Simulation summary

At the PBEsol level, Al<sub>4</sub>Co<sub>2</sub>Cu (I4/mmm) shows a bulk modulus of 117 GPa.
According to HSE06, Cs2RaAm2O7 (I4/mmm) has a calculated band gap of 2.8 eV.
According to r²SCAN+U+rVV10, Br<sub>8</sub>Co<sub>2</sub>KPd (P-1) has an electron density of states mass of 5.7 m_e, an effective density of conduction states at 300 K of 3.4e+20 per cm³, a distance to the next conduction band of its spin of 1.90 eV, a distance to the conduction bottom of the other spin of 0.19 eV, a hole mass of 1.9 m_e and a hole density of states mass of 1.4 m_e.
According to r²SCAN, a neutral O-site vacancy (next to 3 Ga and 1 Zn) in Ga<sub>5</sub>O<sub>8</sub>Zn (I-4m2) (cell size N<sub>atoms</sub> = 28) has a mean outward shift of the defect site's first shell of neighbours of -0.174 Å and a largest shift of a host atom of 0.610 Å.
According to r²SCAN, CdCoLa<sub>4</sub> (F-43m) has an electrons outside the atoms per formula unit of 0.13.
At the r²SCAN level, AgCaFTe (P4/nmm) (+1% [001] uniaxial strain) (remark: doubtful) shows a hole mass (harmonic mean over directions) of 0.495 m_e.
At the r²SCAN level, Hf5Ni2Pt (Ibam) shows a mean Bader basin volume (Hf) of 15.8 Å³, a mean Bader basin volume (Ni) of 18.8 Å³ and a mean Bader basin volume (Pt) of 28.9 Å³.
According to vdW-DF3-opt2, Au<sub>2</sub>BaInZn (I-4m2) (remark: doubtful: it includes the strain energy of another functional's geometry) has an energy of formation of -0.5 eV/atom.
According to r²SCAN, B<sub>4</sub>Co<sub>4</sub>Y (P4<sub>2</sub>/nmc) has a mean on site force constant (Y) of 177 N/m, a mean on site force constant (Co) of 227 N/m and a mean on site force constant (B) of 185 N/m.
At the r²SCAN level, Au<sub>2</sub>IrSc<sub>4</sub>Zn (R-3m) shows a density of states within about 0.2 eV of the Fermi level of 0.628 states/eV per atom.
At the r²SCAN shifted to the HSE06 gap level, K2Np(PO4)2 (P-3) shows a refractive index at 589 nm (across c) of 1.60 and a refractive index at 589 nm (along c) of 1.61.
According to r²SCAN+U, AlO<sub>4</sub>W (C2/m) (absolute temperature 600 K) has a median free path (heat carriers) of 24 nm, a median speed (heat carriers) of 4.0 km/s and a median lifetime (heat carriers) of 5.9 ps.
At the PBEsol level, FeRh<sub>4</sub>SnZn<sub>2</sub> (P4/mmm) shows an energy of formation of -0.4 eV/atom.
According to r²SCAN, Nd2O3 (P-3m1) has a static permittivity of 20. Experimentally, Nd2O3 (P-3m1) has a static permittivity of 14.3.
At the optB86b-vdW level, Y4CI5 (C2/m) shows an energy of formation of -1.2 eV/atom.
According to r²SCAN, GdIr<sub>2</sub> (Fd-3m) has an absorption of a small sphere in water (400 to 700 nm) of 11 μm²/μm³ and an absorption of a small sphere in water (700 to 1350 nm) of 2.9 μm²/μm³.
According to PET-OMat-S (machine-learned potential), the CuFe<sub>2</sub>Ni<sub>3</sub> (110) surface (P4/mmm) (slab thickness = 5.3 Å) has a surface energy of 2.3 J/m2.
According to r²SCAN with HSE06 band edges, a F-site vacancy in BaF<sub>10</sub>Ti<sub>2</sub> (C2/c) (Wyckoff site 8f, x = 0.08, y = 0.36, z = 0.55) (remark: further charges may be stable; Its formation energy is below zero at every Fermi level, so either the crystal takes up this defect in bulk, or a competing phase that would limit it isn't listed) has a transition level above valence band (+1/0) of 4.35 eV and a transition level below conduction band (+1/0) of 1.85 eV.
At the HSE06 level, the (11-20) surface of In2AlN3 (P-3m1) (9.4 Å film) shows a calculated band gap of 0.2 eV.
According to MS0, MnPd<sub>4</sub>Sc<sub>5</sub> (P4/mmm) (non-spin-polarized) (remark: doubtful: it includes the strain energy of another functional's geometry) has an energy relative to the ferromagnetic start of -18.30 meV per Mn atom.
According to r²SCAN, Ta<sub>3</sub>VW<sub>2</sub> (P4/mmm) has a plasma frequency of 4.73 eV, a rms Fermi velocity of 3.87 ×10⁵ m/s, a resistivity times mean free path of 9.83 ×10⁻¹⁶ Ω m², a lowest plasma frequency of 3.60 eV, a highest plasma frequency of 5.20 eV and a resistivity times mean free path along best axis of 7.99 ×10⁻¹⁶ Ω m².
At the r²SCAN level, HfNiSi<sub>2</sub>Zr (C2/m) shows an elastic constant (C44) of 110 GPa, an elastic constant (C55) of 103 GPa, an elastic constant (C66) of 107 GPa, an elastic constant (C15) of -11.0 GPa, an elastic constant (C25) of 11.6 GPa and an elastic constant (C35) of 9.5 GPa.
According to r²SCAN+rVV10 with HSE06 band edges, the MgTi<sub>2</sub>O<sub>5</sub>(001)/BaSnO<sub>3</sub>(110) heterojunction has a valence offset (film less substrate) of -0.0594 eV and a conduction offset (film less substrate) of 1.81 eV.
At the r²SCAN+U level, K<sub>2</sub>Co(H<sub>2</sub>P<sub>2</sub>O<sub>7</sub>)<sub>2</sub>·2H<sub>2</sub>O (P-1) shows a mean Bader basin volume (K) of 20.8 Å³, a mean Bader basin volume (Co) of 9.2 Å³, a mean Bader basin volume (H) of 1.5 Å³, a mean Bader basin volume (P) of 2.9 Å³ and a mean Bader basin volume (O) of 17.2 Å³.